Computed values

PSn₅Te₄ (space group Imm2) by r²SCAN+rVV10 => field gradient Vzz (P) 1.08 ×10²¹ V/m², field gradient's asymmetry (P) 0.89